Simulation summary

Formula, Symmetry, Functional, Result
Ir4La8Sr, C2/m, r²SCAN, unit cell volume 933.4 Å³; number of formula units Z 2
GaMoNb4, P4/mcc, MACE-MPA-0 (machine-learned potential), unit cell volume (Z = 2) 212.9 Å³
N2NbTa, Pc, GGA-PBEsol, cell volume 85.22 Å³; number of atoms in the cell 8
AlCu6Sn, Pmm2, GGA-PBEsol, cell volume (8 atoms) 103.4 Å³
1T-tin(IV) selenide, P-3m1, PET-OMat-S+D3(BJ) (machine-learned potential), cell volume V 77.16 Å³; number of formula units Z 1
S5TeZn6, C2, PET-OMAD-S (machine-learned potential), unit cell volume 492.0 Å³; number of atoms in the cell 24
Li2SrNb2O7, Cmcm, MACE-MPA-0+D3(BJ) (machine-learned potential), cell volume V 575.8 Å³; number of atoms in the cell 48
LuMgF5, P21/c, r²SCAN, unit cell volume 348.9 Å³; number of formula units Z 4